## V4SeS3 (Pm, monoclinic)
vdW-DF-C09 results
remark: doubtful: it includes the strain energy of another functional's geometry
E_f: -1.1 eV per atom

## NbCuSiSb (P1, triclinic)
r2SCAN+rVV10 results
mean atomic volume: 18 Å³/atom

## V6RuCo (Pm-3, cubic), +0.5% uniaxial strain along [001]
r2SCAN results
calculated band gap Eg: 0.0 eV

## Na10Co4O9 (P-1)
r2SCAN+U results
electron effective mass: 0.66 mₑ

## CsPbTaO4 (P21/m, monoclinic)
r2SCAN+rVV10 results
tantalum 5d occupation number per atom: 2.5
DOS-weighted average of E − E_VBM over occupied Ta 5d states: -2.77 eV
oxygen 2p occupation number per atom: 4.9
DOS-weighted average of E − E_VBM over occupied O 2p states: -1.80 eV

## Y5Ge2Bi2 (Cmce, orthorhombic)
r2SCAN+rVV10 results
avg. Bader charge (Y): 1.57 e
avg. Bader charge (Ge): -2.13 e
avg. Bader charge (Bi): -1.79 e

## C18H10Cl6N4 (C2/c, monoclinic)
r2SCAN+rVV10 results
E above hull: 277 meV/atom
E_coh: 5.02 eV per atom
ρ: 1.75 g/cm^3

## NbPS (Immm, orthorhombic)
r2SCAN results
lowest Γ-point phonon frequency excluding acoustic modes (imaginary reported as negative): 130.5 cm^-1

## InBiS4 (P2/c, monoclinic)
HSE06 results
calculated band gap Eg: 0.5 eV

## Zr8Co2IrPt (P4212), 2 + 2 superlattice
r2SCAN results
ρ: 8.823 g/cm^3
average nearest-neighbor distance ⟨dNN⟩: 2.762 angstrom
lattice constant a: 6.470 angstrom
c: 11.11 angstrom
mean separation ⟨d⟩ between platinum and its 10 closest neighbors: 2.782 angstrom
mean separation ⟨d⟩ between iridium and its 10 closest neighbors: 2.772 angstrom

## FrCoFeF6 (Imma)
r2SCAN+U results
E above hull: 0.0 meV/atom
ρ: 5.18 g/cm^3
formation enthalpy with spin-orbit coupling: -2.685 eV per atom

## C15H11NS (Cmc21, orthorhombic)
r2SCAN+rVV10 results
unsigned quadrupole coupling constant (QCC) of S: 39.3 MHz
highest ν_NQR(S): 21.3 MHz

## BeZnGe2As4 (I-42m, tetragonal)
r2SCAN0+SOC results
mean atomic volume: 21 Å³/atom

## Ag(111) on top of lithium niobate-type LiNbO3(11−20)
r2SCAN+rVV10 results
equilibrium interface separation deq: 2.25 angstrom

## UPt4Ge12 (Im-3)
r2SCAN results
germanium 4s occupation number per atom: 1.5
Ge 4s-band center vs. EF (occupied states): -8.29 eV
germanium 4p occupation number per atom: 2.6
Ge 4p-band center vs. EF (occupied states): -3.30 eV

## LiZn2ScS4 (P3m1, trigonal)
r2SCAN results
E_f: -1.5 eV per atom

## BaCd4S5 (P-4m2, tetragonal)
r2SCAN+rVV10 results
mean atomic volume: 25 Å³/atom

## Cs2MgCl4 (Fd-3m, cubic)
DD-r2SCANH with spin-orbit coupling results
DD-r²SCANH Eg(min. direct) − Eg(fundamental): 0.10 eV

## Y6NiBi2 (P-62m, hexagonal)
r2SCAN+rVV10 results
unsigned quadrupole coupling constant (QCC) of Bi: 94.1 MHz
highest ν_NQR(Bi): 15.7 MHz

## RhAs2 (P21/c), at 600 K
r2SCAN results
frequency at 50% cumulative lattice thermal conductivity: 83 cm^-1
frequency at 90% cumulative lattice thermal conductivity: 171 cm^-1

## NiAl(110) on top of Sn-ended orthorhombic perovskite-type SrSnO3(010)
r2SCAN+rVV10 results
remark: this method failed its lab check
work of separation W_sep: 2.09 J m⁻²
work of adhesion (capped at twice the metal surface energy): 2.09 J m⁻²
wetting angle θ: 87 deg

## non-crystalline Al2O3, O self-interstitial
HSE06 results
remark: this method missed its lab check; a learned potential made the glass
standard deviation of the vertical +1 → 0 trap level above the valence band edge, taken over sites: 0.90 eV
standard deviation of the vertical -1 → -2 trap level above the valence band edge, taken over sites: 0.66 eV

## As2SO6 (C2/c, monoclinic)
HSE06 results
remark: doubtful
directionally averaged hole effective mass (harmonic mean): 1.874 mₑ

## Li3Al2 (R-3m, rhombohedral)
r2SCAN results
E_f: -0.2 eV per atom